PET-OMAD-S (machine-learned potential) run on CaCu2Al (R-3m) finished: unit-cell volume (hexagonal axes, 12 atoms) = 226.4 Å³
SevenNet-0 (machine-learned potential) run on Ba2O6SnZr (P4/mmm) finished: unit-cell volume (10 atoms) = 150.5 Å³